Task: estimate the r2SCAN meta-GGA result for SrGe3 [I4/mmm].
Answer: hyperbolic window width 0.22 eV and avg. Im ε_inter for λ from 800 to 2500 nm 43